{"formula": "LiCu₂UCl₈", "sg": "P1̄", "xc": "r2SCAN+U", "hole mass (at 19° from [11−1]) [m_e]": 1.8, "hole mass (at 4° from [1−11]) [m_e]": 5.2}
{"formula": "BeZnGe₂As₄", "sg": "I4̄", "case": "neutral zinc-site vacancy, at the Zn-rich extreme", "xc": "r2SCAN meta-GGA", "unrelaxed formation energy [eV]": 2.86, "change of net moment [μB]": 0.0}
{"formula": "V₂NiPt₅", "sg": "Pbam", "xc": "r2SCAN meta-GGA", "field gradient Vzz (V) [×10²¹ V/m²]": -1.03, "field gradient's asymmetry (V)": 0.21, "quadrupole coupling size (V) [MHz]": 1.30, "highest NQR line (V) [MHz]": 0.277, "field gradient Vzz (Ni) [×10²¹ V/m²]": -1.35, "field gradient's asymmetry (Ni)": 0.54}
{"formula": "KYIn2I6", "sg": "R3", "case": "neutral In vacancy (site 2 of 2), 30-atom cell", "xc": "GGA-PBEsol", "remark": "doubtful: the moment doesn't fit the electron count, so bands are partly filled on this k-mesh", "calculated widest gap near the Fermi level [eV]": 1.861, "calculated gap between filled and empty levels [eV]": 0.000}
{"formula": "chalcopyrite lithium aluminum ditelluride", "xc": "r2SCAN+rVV10", "nearest neighbours (Al–Te) [Å]": 2.62, "nearest neighbours (Li–Te) [Å]": 2.75}
{"formula": "InGaS₃", "sg": "P6₁", "case": "300 K", "xc": "r2SCAN meta-GGA", "frequency below which heat is carried (50%) [cm-1]": 26, "frequency below which heat is carried (90%) [cm-1]": 50}
{"formula": "Cs2VCl5F", "sg": "I4mm", "xc": "r2SCAN+U+rVV10", "hole mass (in the ab plane) [m_e]": 14, "hole mass (along c) [m_e]": 11}
{"formula": "sodium orthotitanate (Na₄TiO₄)", "sg": "P1̄", "case": "valence-band holes", "xc": "HSE06 + spin-orbit coupling", "remark": "The holes are so heavy that they may hop rather than move in bands, which the calculation assumes", "Seebeck coefficient at 900 K (doping 1e+18 per cm³) [μV/K]": 917, "Seebeck coefficient at 900 K (doping 1e+19 per cm³) [μV/K]": 719, "Seebeck coefficient at 900 K (doping 1e+20 per cm³) [μV/K]": 521, "Seebeck coefficient at 900 K (doping 1e+21 per cm³) [μV/K]": 323}
{"formula": "PbVOF₅", "sg": "Pbcm", "xc": "r2SCAN shifted to the HSE06 gap", "refractive index at 589 nm (along a)": 1.88, "refractive index at 589 nm (along b)": 1.86, "refractive index at 589 nm (along c)": 1.83}
{"formula": "Sc₃RuAl₃Sn₂", "sg": "P6̄2m", "case": "(101̄0) surface, 18.0 Å thick film", "xc": "r2SCAN meta-GGA", "work function [eV]": 3.59}
{"formula": "dititanium trioxide (Ti₂O₃)", "sg": "Immm", "case": "(130) surface, on: cation, u: Ti 3", "xc": "r2SCAN+U with 3 eV on Ti", "adsorption energy of CO on a metal or metalloid ion [eV]": -0.67}
{"formula": "Ti₂Pd₂Au₂InAl", "sg": "P4̄m2", "xc": "r2SCAN meta-GGA", "electrons per atom (filled shells, Ti 3d)": 2.8, "band centre from the Fermi level (filled shells, Ti 3d) [eV]": -2.10, "electrons per atom (filled shells, Pd 4d)": 9.3, "band centre from the Fermi level (filled shells, Pd 4d) [eV]": -3.54, "electrons per atom (filled shells, Au 5d)": 9.5, "band centre from the Fermi level (filled shells, Au 5d) [eV]": -5.61}
{"formula": "Sr₂NiPt₄Ge₃", "sg": "P4̄m2", "xc": "r2SCAN meta-GGA", "states at Fermi level with spin-orbit coupling [per eV per atom]": 0.54}
{"formula": "tungsten mononitride (WN)", "sg": "Cm", "xc": "r2SCAN meta-GGA", "calculated band gap with spin-orbit coupling [eV]": 0.00}
{"formula": "W2TiMoSe8", "sg": "Pmm2", "xc": "r2SCAN+rVV10", "density of states within about 0.4 eV of the Fermi level [states/eV per atom]": 0.294}
{"formula": "tetragonal NbTe₄(100) on a cubic C(111) substrate", "xc": "r2SCAN+rVV10", "shortest distance across [Å]": 2.20}
{"formula": "W2Ru7Co3", "sg": "Pm", "xc": "GGA-PBEsol", "density [g/cm³]": 13.40, "mean distance to the nearest neighbour [Å]": 2.577, "lattice constant a [Å]": 4.605, "lattice constant b [Å]": 2.674, "lattice constant c [Å]": 12.60, "β of the conventional cell [°]": 90.15}
{"formula": "amorphous Co75P13Fe12", "xc": "r2SCAN meta-GGA", "remark": "a learned potential made the glass; some cells are partly ordered", "density [g/cm³]": 8.23}
{"formula": "Ni₂MnSe₄", "sg": "C2/m", "xc": "r2SCAN meta-GGA", "largest spin moment within a sphere [μB]": 3.86}
{"formula": "C₁₉H₁₈FNO", "sg": "P2₁", "xc": "r2SCAN+rVV10", "mean Bader charge (C) [e]": 0.10, "mean Bader charge (H) [e]": 0.07, "mean Bader charge (O) [e]": -1.23, "mean Bader charge (N) [e]": -1.30, "mean Bader charge (F) [e]": -0.67}
{"formula": "tau-MnAl", "sg": "P4/mmm", "case": "-1% uniaxial strain along [100]", "xc": "r2SCAN meta-GGA", "lowest optical phonon at the zone centre (negative if imaginary) [cm⁻¹]": 276.9}
{"formula": "Sr₂ZnSbP", "sg": "Cmc2₁", "case": "valence-band holes", "xc": "HSE06 + spin-orbit coupling", "Seebeck coefficient at 600 K (doping 1e+18 per cm³) [μV/K]": 432, "Seebeck coefficient at 600 K (doping 1e+19 per cm³) [μV/K]": 244, "Seebeck coefficient at 600 K (doping 1e+20 per cm³) [μV/K]": 93}
{"formula": "Co₆IrGe₄", "sg": "P3m1", "xc": "GGA-PBEsol", "bulk modulus [GPa]": 189}
{"formula": "GaAlSb₂", "sg": "P4̄m2", "case": "oxygen replacing antimony, in the growth regime where the defect forms most readily", "xc": "r2SCAN+rVV10 with HSE06 band edges", "remark": "further charges may be stable", "formation energy with Fermi level in mid gap [eV]": 3.25}
{"formula": "CsCl-type iron monosilicide", "xc": "r2SCAN meta-GGA", "interband ε2 (3 eV)": 18, "interband ε2 (5 eV)": 7.6}
{"formula": "NbW₄Mo₂", "sg": "Cm", "xc": "r2SCAN meta-GGA", "volume [Å³/atom]": 16.1}
{"formula": "Cd₂AgZn", "sg": "P4mm", "case": "keeping the Au₂AgZn lattice", "xc": "r2SCAN meta-GGA", "resistivity times mean free path, ρλ (along c) [10⁻¹⁶ Ω m²]": 10.70}
{"formula": "Pt₃Ni₂Au", "sg": "P4/mmm", "case": "P = 5 GPa", "xc": "GGA-PBEsol", "lowest optical phonon at the zone centre (negative if imaginary) [cm⁻¹]": 63.59}
{"formula": "BaMg₂Ag₂Ga₂", "sg": "R3̄m", "xc": "r2SCAN meta-GGA", "elastic constant (C11) [GPa]": 98.9, "elastic constant (C12) [GPa]": 42.7, "elastic constant (C13) [GPa]": 23.4, "elastic constant (C33) [GPa]": 73.3, "elastic constant (C44) [GPa]": 18.4, "elastic constant (C14) [GPa]": 14.3}
{"formula": "GeSiN₂S", "sg": "P2₁/c", "xc": "r2SCAN+rVV10", "volume [Å³/atom]": 14.4}
{"formula": "Ca2In3GaTe8", "sg": "Pm", "case": "+3.6% biaxial strain in the (010) plane, other dimensions held", "xc": "PET-OMat-S (machine-learned potential)", "lowest optical phonon at the zone centre (negative if imaginary) [cm⁻¹]": 22.14}
{"formula": "Sn₂SiS₄", "sg": "P2₁/c", "xc": "r2SCAN+rVV10", "elastic constant (C11) [GPa]": 37.9, "elastic constant (C12) [GPa]": 6.8, "elastic constant (C13) [GPa]": 19.3, "elastic constant (C22) [GPa]": 31.2, "elastic constant (C23) [GPa]": 5.0, "elastic constant (C33) [GPa]": 30.8}